DFT results

CuBe2AlB2 (P-4m2)
functional: DFT (r2SCAN)
magnetic moment: 0.00 μB/formula unit

thorium silicate (I4_1/a, No. 88)
functional: DFT (PBE)
net magnetic moment: 0.00 μB/formula unit

CrNi5 (Cmmm, No. 65)
functional: OFR2
total magnetic moment per formula unit: 3.50 μB

LiMg14Ti (Amm2, No. 38)
functional: revPBE
remark: another spin order may be lower
magnetic moment: 1.06 μB/formula unit

KPaTe2Cl (P2_1/m, No. 11)
functional: r2SCAN+rVV10
total magnetic moment: 0.00 μB per formula unit

BaRuF6 (R-3m)
functional: hybrid DFT (HSE06)
remark: other calculations of this phase find no net moment
total magnetic moment: 2.0 μB/formula unit

ScGa15N16 (P3m1)
functional: r2SCANh
magnetic moment per formula unit: 0.00 μB

LiIr4Al3 (I4/mmm, No. 139)
functional: DFT (r2SCAN)
magnetic moment: 0.00 μB per formula unit

CoRuPt2Ni3 (Imm2, No. 44)
functional: HISS
remark: another spin order may be lower
net magnetic moment: 7.63 μB/formula unit

K2AuCoO4 (Pm, No. 6)
functional: DFT (r2SCAN)
net moment: 0.00 μB/formula unit

silver bismuth telluride (R-3m, No. 166)
functional: r2SCAN+rVV10
total spin moment: 0.00 μB per formula unit

TiNbPt6 (P4/mmm, No. 123)
functional: DFT (r2SCAN)
magnetic moment: 0.00 μB/formula unit

Y8P3S4 (C2/m, No. 12)
functional: DFT (r2SCAN)
total spin moment: 0.00 μB per formula unit

Mg8ZnN6 (P6_3/mcm, No. 193)
functional: DFT (r2SCAN)
net moment per formula unit: 0.00 μB

AgNi2GaF8 (Cmmm, No. 65)
functional: HISS
remark: other calculations of this phase find no net moment
total magnetic moment: 4.00 μB/formula unit

LiCdF3 (R3c)
functional: DFT (r2SCAN)
total magnetic moment: 0.00 μB per formula unit